First-principles data

We ran DFT (PBE) on Lu2AgGe2 (P4/mbm) and found that its conventional cell volume is 207.5 Å³, its number of atoms in the cell is 10 and its volume per atom is 20.75 Å³. We ran rSCAN on hcp Al (P63/mmc) and found that its cell volume V is 32.10 Å³ and its number of atoms in the cell is 2. We ran DFT (r2SCAN) on full-Heusler SnPd2Y and found that its unit cell volume is 307.8 Å³, its number of atoms in the cell is 16 and its volume per atom is 19.23 Å³. When RaB2S4 (C2/c) is calculated with r2SCAN+rVV10, the conventional cell volume (Z = 4) is 598.6 Å³. When SnSc3Na3O8 (R-3m) is calculated with DFT (r2SCAN), the unit cell volume (hexagonal axes, Z = 3) is 567.0 Å³. We ran DFT (r2SCAN) on Au7Rb3 (Cmmm) and found that its cell volume is 550.8 Å³ and its number of formula units Z is 2. When TiZrBa2O6 (P4/mmm) is calculated with PET-OMat-S+D3(BJ) (machine-learned potential), the volume of the conventional unit cell is 138.8 Å³, the number of atoms in the cell is 10 and the volume per atom is 13.88 Å³. When Zn2Sr4N2AsP (Pm) is calculated with DFT (PBEsol), the unit cell volume is 215.3 Å³ and the number of atoms in the cell is 10. When Sn4Pd (P4/nbm) is calculated with DFT (PBEsol), the unit cell volume (10 atoms) is 235.1 Å³ and the volume per atom is 23.51 Å³. When Nd5GeSb3 (P63/mcm) is calculated with DFT (r2SCAN), the unit cell volume is 519.3 Å³ and the number of atoms in the cell is 18. When Cs2PbSnICl5 (Pmmm) is calculated with PET-OMat-S (machine-learned potential), the unit-cell volume is 395.4 Å³ and the number of formula units Z is 1. When Pb4SbSe2Br (I4/mmm) is calculated with DFT (PBEsol), the conventional cell volume is 484.5 Å³ and the number of formula units Z is 2. When VMgF6 (R-3) is calculated with DFT (r2SCAN), the volume of the conventional unit cell (hexagonal axes, Z = 3) is 295.5 Å³ and the volume per atom is 12.31 Å³. When Cs5AuP2 (P63/mmc) is calculated with r2SCAN+rVV10, the conventional cell volume (16 atoms) is 630.2 Å³. When Ga2CuLiSe2S2 (C2) is calculated with r2SCAN-L, the cell volume V (16 atoms) is 331.4 Å³. We ran optB88-vdW on zinc tin antimonide (P-4m2) and found that its cell volume V is 133.5 Å³, its number of formula units Z is 1 and its volume per atom is 33.37 Å³. We ran PET-OMat-S (machine-learned potential) on InCuSeS (Cc) and found that its cell volume (Z = 4) is 375.4 Å³. When chalcopyrite silver indium disulfide is calculated with DFT (PBEsol), the conventional cell volume is 381.1 Å³ and the number of atoms in the cell is 16. When CsErTa6Br18 (P-31c) is calculated with r2SCAN+rVV10, the unit-cell volume is 1463 Å³ and the number of atoms in the cell is 52. We ran RPBE on trimagnesium diantimonide (P-3m1) and found that its volume of the conventional unit cell (5 atoms) is 136.9 Å³. We ran DFT (r2SCAN) on TaCo2Zn (Fm-3m) and found that its cell volume is 205.8 Å³ and its number of atoms in the cell is 16. When YF3 (Pm-3m) is calculated with DFT (PBE), the unit-cell volume is 83.79 Å³ and the number of atoms in the cell is 4. We ran DFT (r2SCAN) on Ti3WB4 (Pmmm) and found that its unit cell volume is 83.20 Å³ and its number of atoms in the cell is 8. We ran PBEsol+D3(BJ) on silicon(IV) sulfide (I4/mcm) (remark: doubtful: it relaxed to a cell whose proportions differ from the given one's by over 8%) and found that its unit cell volume (12 atoms) is 281.3 Å³.